compound; space group; theory; volume of the unit cell (hexagonal axes) [Å³]; number of atoms in the cell; volume per atom [Å³]
molybdenum tin carbide Mo2SnC; R3m; PET-OMat-S (machine-learned potential); 178.9; 12; 14.91